With r²SCAN, we obtain for CoMnS4 [P21/c] a Co 3d electron count per atom (filled states) of 7.6, an occupied Co 3d band centre relative to E_F of -2.32 eV, a Mn 3d electron count per atom (filled states) of 5.3, an occupied Mn 3d band centre relative to E_F of -3.40 eV, a S 3p electron count per atom (filled states) of 4.5 and an occupied S 3p band centre relative to E_F of -4.59 eV.